Co4Ir9Nb11 (Cmmm) was studied in r2SCAN meta-GGA, where its D(E_F) with spin-orbit interaction equals 0.47 per eV per atom and its cohesive energy with SOC equals 6.53 eV/atom. Within r2SCAN+rVV10, Br6HoNa3 (R3) is found to have a m_e* in the ab plane of 2.6 m_e and an electron effective mass m_e* along the c direction of 14 m_e. Ba2CuNi4Si4 (C2/m) was studied in r2SCAN meta-GGA, where its perceptual lightness L* equals 74, its a* (CIELAB colour) equals 3, its colour coordinate b* equals 8 and its C* (CIELAB color) equals 8. Within r2SCAN meta-GGA, Mn4TaTi3 (Pmmm) is found to have a stiffness coefficient c11 of 273 GPa, a stiffness coefficient c12 of 59.8 GPa, a stiffness coefficient c13 of 65.1 GPa, a stiffness coefficient c22 of 240 GPa, a stiffness coefficient c23 of 115 GPa and a stiffness coefficient c33 of 244 GPa. F6PbTh (P2/c) was studied in HSE06 hybrid DFT, where its computed E_g equals 7.1 eV. Within r2SCAN meta-GGA, non-crystalline Zn–Sn–O (29.3 at.% Zn, 13.8 at.% Sn and 56.9 at.% O) (remark: a learned potential made the glass) is found to have a static relative permittivity of 15.517. B2Co3Sr (P6/mmm) was studied in r2SCAN meta-GGA, where its ρλ along the worst axis equals 21.2 ×10⁻¹⁶ Ω m². Within r2SCAN meta-GGA, CoIr4Rh (Pmmn) (remark: metallic, and in good metals electrons carry most of the heat) is found to have a Pugh's ductility index (B/G) of 1.68, a longitudinal elastic wave velocity (v_l) of 5.56 km s⁻¹, a shear wave velocity of 3.20 km s⁻¹, a mean acoustic wave velocity of 3.56 km s⁻¹, a T_Debye of 443 K and a minimum phonon thermal conductivity of 1.2 W m⁻¹ K⁻¹. MgP2 (P43212) was studied in r2SCAN+SOC, where its Seebeck tensor component S_aa at 900 K without doping equals -555 uV/K and its intrinsic S_cc(900 K) equals -256 uV/K. Within r2SCAN meta-GGA, scandium nickel borocarbide (P4/mmm) is found to have a ΔE_f of -0.1 eV/atom. Interstitial S in chalcopyrite AgGaS2 (I-42d) was studied in DD-RSH-CAM, where its emission linewidth at 300 K for electron capture by the +1 charge state equals 0.37 eV. scandium oxide chloride (Pmmn) (at a temperature of 300 K) was studied in r2SCAN+rVV10, where its phonon frequency below which 50% of the heat is carried equals 112 cm-1 and its phonon frequency below which 90% of the heat is carried equals 387 cm-1. CoNbRuSc (P4mm) was studied in r2SCAN meta-GGA, where its plasma energy ħω_p equals 3.71 eV, its Fermi-surface rms average of v_F equals 3.39 ×10⁵ m/s, its product of resistivity and mean free path equals 14.0 ×10⁻¹⁶ Ω m², its ħω_p,min equals 3.01 eV, its largest principal plasma frequency equals 4.02 eV and its ρλ product along the best axis equals 12.5 ×10⁻¹⁶ Ω m². Within r2SCAN meta-GGA, La2AgInS5 (Cmc21) (remark: signs depend on the cell's orientation) is found to have an ionic contribution to the Pockels coefficient r51 of -1.00 pm/V, an ionic contribution to the Pockels coefficient r23 of -1.24 pm/V, an ionic contribution to the Pockels coefficient r13 of -0.40 pm/V, an ionic contribution to the Pockels coefficient r33 of 0.16 pm/V and an ionic contribution to the Pockels coefficient r42 of -0.22 pm/V. The 119Sn Mössbauer spectrum of Li2AgSn (F-43m) was studied in r2SCAN meta-GGA, where its Sn Mössbauer isomer shift with respect to CaSnO3 or SnO2 equals 1.84 mm/s and its Sn quadrupole splitting equals 0.00 mm/s. C6H8Cl2CuN4 (P-1) was studied in r2SCAN+rVV10, where its electric field gradient V_zz at Cu equals -11.3 ×10²¹ V/m², its Cu-site field-gradient asymmetry parameter equals 0.08, its unsigned quadrupole coupling constant (QCC) of Cu equals 60.3 MHz and its highest nuclear quadrupole resonance frequency of copper equals 30.2 MHz. Within r2SCAN meta-GGA, MgO10Pa4 (I4/m) is found to have an average on-site force constant of Mg of 38 N/m, an average on-site force constant of Pa of 320 N/m and an average on-site force constant of O of 134 N/m. Ca2AlTaO6 (P21/c) was studied in r2SCAN meta-GGA, where its ε_inf equals 4.00, its lattice contribution to the static dielectric constant equals 17.3, its real part of the refractive index equals 2.00, its double refraction equals 0.014, its optical reflectivity at photon energies below E_g equals 0.111 and its electronic polarizability equals 13.2 Å³ per formula unit. Within r2SCAN+U, CuO9Sb2Sr3 (C2/m) is found to have an energy above hull (E_hull) of 43 meV per atom, a calculated density of 6.17 g/cm3 and a formation enthalpy with spin-orbit coupling of -2.264 eV/atom. TiMnAl2 (Cmcm) was studied in r2SCAN meta-GGA, where its perceptual lightness L* equals 78, its a* (CIELAB colour) equals -1, its colour coordinate b* equals 2 and its C* (CIELAB color) equals 2. CH3N5OZn (Pbcm) was studied in r2SCAN+rVV10, where its calculated density equals 2.62 g/cm3. Ag2Mg3Pt (P-3m1) was studied in r2SCAN meta-GGA, where its bulk modulus equals 88 GPa. Within r2SCAN+rVV10, AuNb2Se6 (C2/m) is found to have an unscreened intraband plasma energy of 2.18 eV, a lowest unscreened intraband plasma energy over electric-field directions of 0.69 eV, a ħω of the lowest plasmon of 20.17 eV, an α_s (opaque sample) of 62 %, a luminous transmittance of a 10 nm thick film of 34 % and a width of the energy range where the principal components of Re ε differ in sign of 0.29 eV. a Ti2AlN(0001)/beryllium selenide (110) stack was studied in r2SCAN+rVV10, where its minimum interfacial distance equals 2.33 Å and its interface dipole Δ equals 0.937 eV.